DFT results

[HSE06+SOC] Ru2As3P (Pm): undoped Seebeck coefficient at 600 K in the density-of-states scattering model = 529 uV/K, undoped Seebeck coefficient at 900 K in the density-of-states scattering model = 281 uV/K
[HSE06+SOC] RhSeF (P3m1): undoped Seebeck coefficient at 900 K in the density-of-states scattering model = 27 uV/K
[r²SCAN+SOC] In2S3 (indium sulfide) (R-3c) (remark: The undoped crystal's own electrons and holes change the coefficient by 10 μV/K or more up to 10¹⁸ per cm³ at 900 K, and the second set's often at heavier doping and lower temperature too. Those values hang on the gap, and on giving electrons and holes the same relaxation time. r2SCAN usually makes a gap too narrow. HSE06 gives these bands a gap of 1.40 eV): undoped Seebeck coefficient at 600 K in the density-of-states scattering model = -772 uV/K, undoped Seebeck coefficient at 900 K in the density-of-states scattering model = -481 uV/K
[r²SCAN+SOC] Cu2ZnSiSe2S2 (Fmm2): undoped Seebeck coefficient at 900 K in the density-of-states scattering model = -655 uV/K
[HSE06+SOC] BaIn2Te4 (Cccm): undoped Seebeck coefficient at 900 K in the density-of-states scattering model = -748 uV/K
[r²SCAN+SOC] Ag2GeS3 (Imm2) (remark: The undoped crystal's own electrons and holes change the coefficient by 10 μV/K or more up to 10¹⁹ per cm³ at 300 K, up to 10²⁰ at 600 K and up to 10²⁰ at 900 K, and the second set's often at heavier doping and lower temperature too. Those values, of which some even have their sign reversed, hang on the gap, and on giving electrons and holes the same relaxation time. r2SCAN usually makes a gap too narrow. HSE06 gives these bands a gap of 0.80 eV): undoped Seebeck coefficient at 300 K in the density-of-states scattering model = -256 uV/K, undoped Seebeck coefficient at 600 K in the density-of-states scattering model = -141 uV/K, undoped Seebeck coefficient at 900 K in the density-of-states scattering model = -105 uV/K
[r²SCAN+SOC] Cs2TeI6 (Fm-3m) (remark: The undoped crystal's own electrons and holes change the coefficient by 10 μV/K or more up to 10¹⁸ per cm³ at 900 K, and the second set's often at heavier doping and lower temperature too. Those values hang on the gap, and on giving electrons and holes the same relaxation time. r2SCAN usually makes a gap too narrow. HSE06 gives these bands a gap of 1.58 eV): undoped Seebeck coefficient at 900 K in the density-of-states scattering model = -710 uV/K
[HSE06+SOC] SrAg2GeSe4 (I222): undoped Seebeck coefficient at 600 K in the density-of-states scattering model = 51 uV/K, undoped Seebeck coefficient at 900 K in the density-of-states scattering model = 96 uV/K
[r²SCAN+SOC] HgSbAs (R3m) (remark: The undoped crystal's own electrons and holes change the coefficient by 10 μV/K or more up to 10²¹ per cm³ at 300 K, up to 10²¹ at 600 K and up to 10²¹ at 900 K, and the second set's often at heavier doping and lower temperature too. Those values, of which some even have their sign reversed, hang on the overlap, and on giving electrons and holes the same relaxation time. r2SCAN can close a real gap. HSE06 gives these bands no gap): undoped Seebeck coefficient at 300 K in the density-of-states scattering model = 5 uV/K, undoped Seebeck coefficient at 600 K in the density-of-states scattering model = 14 uV/K, undoped Seebeck coefficient at 900 K in the density-of-states scattering model = 20 uV/K
[HSE06+SOC] GaAl2Te3 (C2/m): undoped Seebeck coefficient at 900 K in the density-of-states scattering model = 85 uV/K
[r²SCAN+SOC] PbTe2 (Pa-3) (remark: The undoped crystal's own electrons and holes change the coefficient by 10 μV/K or more up to 10¹⁹ per cm³ at 300 K, up to 10¹⁹ at 600 K and up to 10²⁰ at 900 K, and the second set's often at heavier doping and lower temperature too. Those values hang on the gap, and on giving electrons and holes the same relaxation time. r2SCAN can close a real gap. HSE06 gives these bands no gap): undoped Seebeck coefficient at 300 K in the density-of-states scattering model = 35 uV/K, undoped Seebeck coefficient at 600 K in the density-of-states scattering model = 71 uV/K, undoped Seebeck coefficient at 900 K in the density-of-states scattering model = 70 uV/K
[r²SCAN+SOC] YAg3Te3 (R-3): undoped Seebeck coefficient at 600 K in the density-of-states scattering model = 676 uV/K, undoped Seebeck coefficient at 900 K in the density-of-states scattering model = 519 uV/K
[r²SCAN+SOC] In4AsP3 (P-43m) (remark: The undoped crystal's own electrons and holes change the coefficient by 10 μV/K or more up to 10¹⁸ per cm³ at 900 K, and the second set's often at heavier doping and lower temperature too. Those values hang on the gap, and on giving electrons and holes the same relaxation time. r2SCAN usually makes a gap too narrow. HSE06 gives these bands a gap of 1.10 eV): undoped Seebeck coefficient at 600 K in the density-of-states scattering model = -630 uV/K, undoped Seebeck coefficient at 900 K in the density-of-states scattering model = -405 uV/K
[r²SCAN+SOC] high-pressure orthorhombic iron tetraphosphide (remark: The undoped crystal's own electrons and holes change the coefficient by 10 μV/K or more up to 10¹⁸ per cm³ at 900 K, and the second set's often at heavier doping and lower temperature too. Those values hang on the gap, and on giving electrons and holes the same relaxation time. r2SCAN usually makes a gap too narrow. HSE06 gives these bands a gap of 1.81 eV): undoped Seebeck coefficient at 600 K in the density-of-states scattering model = -235 uV/K, undoped Seebeck coefficient at 900 K in the density-of-states scattering model = -106 uV/K
[r²SCAN+SOC] BeSnSb2 (I-42d) (remark: The undoped crystal's own electrons and holes change the coefficient by 10 μV/K or more up to 10¹⁹ per cm³ at 300 K, up to 10¹⁹ at 600 K and up to 10²⁰ at 900 K, and the second set's often at heavier doping and lower temperature too. Those values hang on the gap, and on giving electrons and holes the same relaxation time. r2SCAN usually makes a gap too narrow. HSE06 gives these bands a gap of 0.37 eV): undoped Seebeck coefficient at 300 K in the density-of-states scattering model = 64 uV/K, undoped Seebeck coefficient at 600 K in the density-of-states scattering model = 38 uV/K, undoped Seebeck coefficient at 900 K in the density-of-states scattering model = 34 uV/K
[r²SCAN+SOC] La2Cu2O2TeSe (P4mm): undoped Seebeck coefficient at 900 K in the density-of-states scattering model = -281 uV/K